Formula  Symmetry  Functional  Remark  Result
NaLiGeSe3  Cmcm  r2SCAN+rVV10  -  unit-cell volume (24 atoms) 558.5 Å³
BiGa2S4  P4/nnc  HSEsol  -  unit-cell volume (28 atoms) 670.9 Å³; volume per atom 23.96 Å³
zinc-blende HgSe  F-43m  r2SCAN+rVV10+SOC  -  unit-cell volume (8 atoms) 229.6 Å³
GeSi5N8  I-4  PET-OMAD-S+D3(BJ) (machine-learned potential)  -  unit-cell volume 272.9 Å³; number of atoms in the cell 28
PrCr2B2  Fddd  PBE  -  unit-cell volume (40 atoms) 567.6 Å³; volume per atom 14.19 Å³
Fr5Zr2Br2F11  I4/mmm  r2SCAN  -  unit-cell volume (40 atoms) 1122 Å³
CuFeIrO6  C2/c  r2SCAN+U  -  unit-cell volume 377.6 Å³; number of formula units Z 4; volume per atom 10.49 Å³
Ta5C3N3  C2/m  r2SCAN  -  unit-cell volume 507.8 Å³; number of formula units Z 4
delta-NaAsSe2  -  HSE06+D3  -  unit-cell volume 1508 Å³; number of formula units Z 16
In2W3N6  P6322  r2SCAN  -  unit-cell volume 251.0 Å³; number of atoms in the cell 22; volume per atom 11.41 Å³
MgAu2S2  Pna21  r2SCAN+rVV10  -  unit-cell volume (20 atoms) 451.2 Å³
LiNi4O8  C2/m  r2SCAN+U  -  unit-cell volume 264.7 Å³; number of formula units Z 2
Mo3Pt2Cu3  R32  MACE-MPA-0 (machine-learned potential)  -  unit-cell volume (hexagonal axes, Z = 3) 350.1 Å³
ScGaN2  R-3m  LDA  -  unit-cell volume (hexagonal axes) 120.8 Å³; number of formula units Z 3; volume per atom 10.07 Å³
Au5Cl4Br  I4/mmm  r2SCAN  doubtful: it relaxed to a cell whose proportions differ from the given one's by over 8%  unit-cell volume 513.4 Å³; number of formula units Z 2
Ca2BiSbO6  C2/m  r2SCAN  -  unit-cell volume 278.8 Å³; number of atoms in the cell 20; volume per atom 13.94 Å³
BaGa2MoS6  P-1  r2SCAN  -  unit-cell volume (Z = 4) 993.2 Å³
PbRuO3  Pm-3m  PBEsol  -  unit-cell volume 60.66 Å³; number of formula units Z 1; volume per atom 12.13 Å³
body-centered cubic Li  -  r2SCAN  -  unit-cell volume (2 atoms) 42.04 Å³; volume per atom 21.02 Å³
Zn2As2O7  C2/m  r2SCAN+rVV10  -  unit-cell volume 258.5 Å³; number of formula units Z 2
2H-CuScO2  P63/mmc  r2SCAN  -  unit-cell volume 101.6 Å³; number of atoms in the cell 8; volume per atom 12.70 Å³
Na2PbHfSe4  P2/m  PET-OMat-S (machine-learned potential)  -  unit-cell volume (8 atoms) 208.8 Å³
Hf3ZnC2  P63/mmc  r2SCAN  -  unit-cell volume 181.0 Å³; number of atoms in the cell 12
TiSiC2  R3m  PET-OMat-S (machine-learned potential)  -  unit-cell volume (hexagonal axes, Z = 3) 143.2 Å³; volume per atom 11.93 Å³